Simulation summary

SrAgAs (P6_3/mmc, no. 194), (0001) slab, a half layer of Sr termination above AgAs, from the bulk band edges | HSE06 (remark: The ionisation energy lies outside the usual range, so it may be wrong) | surface IP: 1.27 eV